{"formula": "monoclinic YBiO4", "sg": "P2/c", "case": "N_{O} center, at (x, y, z) = (0.25, 0.45, 0.98), Wyckoff 4g", "xc": "r2SCAN with HSE06 band edges", "remark": "further charges may be stable", "transition level above valence band (+3/+2) [eV]": 1.47, "transition level below conduction band (+3/+2) [eV]": 0.69, "transition level above valence band (+2/+1) [eV]": 1.48, "transition level below conduction band (+2/+1) [eV]": 0.68, "transition level above valence band (+1/-1) [eV]": 1.95, "transition level below conduction band (+1/-1) [eV]": 0.21}
{"formula": "quartz (silicon dioxide)", "sg": "P3221", "case": "Al_{Si}-Hf_{Si} associate", "xc": "r2SCAN meta-GGA", "remark": "the host may rearrange around Al_Si–Hf_Si(+1)", "transition level above valence band (+1/0) [eV]": -0.31}
{"formula": "monoclinic TiSnO4", "sg": "Cm", "case": "N_{O} center, site 2a: 0.79 0 0.45", "xc": "r2SCAN with HSE06 band edges", "transition level above valence band (0/-1) [eV]": 1.77, "transition level below conduction band (0/-1) [eV]": 1.90}
{"formula": "orthorhombic Cs4Mg3H10", "sg": "Cmce", "case": "V_{H} center, 8f (0, 0.26, 0.35)", "xc": "HSE06 hybrid DFT", "transition level above valence band (+1/0) [eV]": 2.75, "transition level below conduction band (+1/0) [eV]": 1.52, "transition level above valence band (0/-1) [eV]": 3.81, "transition level below conduction band (0/-1) [eV]": 0.46}
{"formula": "tetragonal Ag2ZnSnS4 (silver zinc tin sulfide)", "sg": "I-42m", "case": "Zn_{Sn} center", "xc": "DD-RSH-CAM", "transition level above valence band (-1/-2) [eV]": 0.95, "transition level below conduction band (-1/-2) [eV]": 0.82}
{"formula": "cubic Ba2AgSb", "sg": "Fm-3m", "case": "H_{i} center", "xc": "r2SCAN+rVV10 with HSE06 band edges", "transition level above valence band (+1/-1) [eV]": 0.35, "transition level below conduction band (+1/-1) [eV]": 0.12}
{"formula": "Al2GeO4F2", "sg": "Pnma", "case": "F on O's site, site 4c at 0.03 0.25 0.28", "xc": "HSE06 hybrid DFT", "transition level above valence band (+1/0) [eV]": 4.94, "transition level below conduction band (+1/0) [eV]": 1.52, "transition level above valence band (0/-1) [eV]": 5.16, "transition level below conduction band (0/-1) [eV]": 1.30}
{"formula": "monoclinic Ag4HgGe2S7", "sg": "Cc", "case": "Hg_{Ge} center, site 4a: 0.35 0.33 0.78", "xc": "r2SCAN with HSE06 band edges", "remark": "further charges may be stable", "transition level above valence band (0/-2) [eV]": 0.59, "transition level below conduction band (0/-2) [eV]": 1.04}
{"formula": "monoclinic zirconium dioxide", "case": "Al_{Zr}-Ca_{Zr} associate", "xc": "PBE0", "remark": "the host may rearrange around Al_Zr–Ca_Zr(-1)", "transition level above valence band (-1/-3) [eV]": 2.29}
{"formula": "cubic Y2O3", "sg": "Ia-3", "case": "Zr on Y's site next to a vacancy of Y", "xc": "PBE0", "remark": "the host may rearrange around Zr_Y–v_Y(+2); the host may rearrange around Zr_Y–v_Y(+1)", "transition level above valence band (+2/+1) [eV]": 1.06}
{"formula": "orthorhombic ZnSnAsP", "sg": "I212121", "case": "O_{P} center", "xc": "HSE06 hybrid DFT", "transition level above valence band (+1/-1) [eV]": 0.75, "transition level below conduction band (+1/-1) [eV]": 0.39}
{"formula": "Y3CuSiS7", "sg": "P63", "case": "Cu vacancy", "xc": "HSE06 hybrid DFT", "remark": "further charges may be stable", "transition level above valence band (+1/-1) [eV]": 0.31, "transition level below conduction band (+1/-1) [eV]": 2.44}